KBa₂BiO [C2/m] by DFT (PBEsol) => cell volume V (Z = 2) 303.6 Å³
Be4CdTe5 [I-4m2] by HSE06 hybrid DFT => unit cell volume 492.0 Å³, number of formula units Z 2
LiHgN [R3m] by PET-OMat-S (machine-learned potential) => unit-cell volume (hexagonal axes, 18 atoms) 288.0 Å³, volume per atom 16.00 Å³
Th₆MnTl₂ [P6̄2m] by revTPSS => unit cell volume 250.3 Å³, number of formula units Z 1, volume per atom 27.81 Å³
NaCuIn₂Te₄ [I4̄] by r2SCAN meta-GGA => unit cell volume (16 atoms) 544.0 Å³
HfZr₂Se₆ [I4/mmm] by MACE-MPA-0 (machine-learned potential) => volume of the unit cell 426.4 Å³, number of formula units Z 2
Ti₂CrIr₂CuAl₂ [P4̄m2] by r2SCAN meta-GGA => unit-cell volume 111.9 Å³, number of formula units Z 1
CaAu₃Sn₃ [P2₁/m] by PET-OMAD-S (machine-learned potential) (remark: doubtful: it relaxed to a cell whose proportions differ from the given one's by over 8%) => unit cell volume 318.2 Å³, number of atoms in the cell 14, volume per atom 22.73 Å³
Ga₃As₂Sb [P3m1] by DFT (PBE) => cell volume (Z = 1) 155.9 Å³
Sb₂Se₂Te [R3̄m] by rev-vdW-DF2 => conventional cell volume (hexagonal axes, 15 atoms) 434.0 Å³, volume per atom 28.93 Å³
Zr2TaNbGe2 [Immm] by DFT (PBEsol) => cell volume (12 atoms) 218.1 Å³
EuCO₃ [R32] by r²SCAN+rVV10 => cell volume (hexagonal axes, 15 atoms) 211.1 Å³